r2SCAN meta-GGA run on F6 Gd1 Na1 Rb2 (I4/m, no. 87) finished: centre of the filled Rb p states = -7.67 eV
r2SCAN meta-GGA run on RbBF4 (I41/amd) finished: centre of the filled Rb p states = -6.13 eV